Calculations on n-type conduction in SrZnCl4 (I41/a) with HSE06 + SOC yield a maximum power factor divided by relaxation time at 300 K with a Seebeck coefficient magnitude of at least 100 μV/K of 2.6 ×10¹⁰ W/(m K² s) and a maximum power factor divided by relaxation time at 600 K with a Seebeck coefficient magnitude of at least 100 μV/K of 27 ×10¹⁰ W/(m K² s).
With HSE06 + SOC, we obtain for holes in TiS2 (R-3m) a maximum power factor divided by relaxation time at 300 K with a Seebeck coefficient magnitude of at least 100 μV/K of 10 ×10¹⁰ W/(m K² s).
With HSE06 + SOC, we obtain for holes in the valence band of CaSn5Te6 (C2/m) a maximum power factor divided by relaxation time at 300 K with a Seebeck coefficient magnitude of at least 100 μV/K of 12 ×10¹⁰ W/(m K² s).
Calculations on holes in the valence band of Sc2GeTe4 (C2/m) with HSE06 + SOC yield a maximum power factor divided by relaxation time at 300 K with a Seebeck coefficient magnitude of at least 100 μV/K of 5.4 ×10¹⁰ W/(m K² s) and a maximum power factor divided by relaxation time at 600 K with a Seebeck coefficient magnitude of at least 100 μV/K of 20 ×10¹⁰ W/(m K² s).
Calculations on holes in the valence band of Ba2AlTaO6 (Fm-3m) with HSE06 + SOC yield a largest ratio of power factor to scattering time at 300 K of 36 ×10¹⁰ W/(m K² s), a largest ratio of power factor to scattering time at 600 K of 71 ×10¹⁰ W/(m K² s) and a largest ratio of power factor to scattering time at 900 K of 89 ×10¹⁰ W/(m K² s).
With HSE06 + SOC, we obtain for holes in the valence band of Ga2AlAsTe3 (Cm) a largest ratio of power factor to scattering time at 300 K of 8.2 ×10¹⁰ W/(m K² s), a largest ratio of power factor to scattering time at 600 K of 19 ×10¹⁰ W/(m K² s) and a largest ratio of power factor to scattering time at 900 K of 28 ×10¹⁰ W/(m K² s).
With r2SCAN + SOC, we obtain for n-type conduction in monoclinic CsHSO4 a largest ratio of power factor to scattering time at 600 K of 8.1 ×10¹⁰ W/(m K² s) and a largest ratio of power factor to scattering time at 900 K of 15 ×10¹⁰ W/(m K² s).
Calculations on electrons in coesite (SiO2) (C2/c) with HSE06 + SOC yield a largest ratio of power factor to scattering time at 300 K of 2.8 ×10¹⁰ W/(m K² s), a largest ratio of power factor to scattering time at 600 K of 8.0 ×10¹⁰ W/(m K² s) and a largest ratio of power factor to scattering time at 900 K of 14 ×10¹⁰ W/(m K² s).